Computed values

* copper neptunium telluride (CuNpTe<sub>2</sub>) (space group P2<sub>1</sub>/c, monoclinic): r2SCAN with independent particles and HSE06's gap, where absorption reaches 1 per μm E(α = 1 μm⁻¹) 1.02 eV
* indium niobium oxide (InNbO<sub>3</sub>) (space group R-3, rhombohedral), gap: HSE06, wavelength: 589, thickness: 500: r2SCAN with independent particles and HSE06's gap, where absorption reaches 1 per μm (remark: by direct transitions alone, 0.67 eV above the indirect gap) E(α = 1 μm⁻¹) 2.20 eV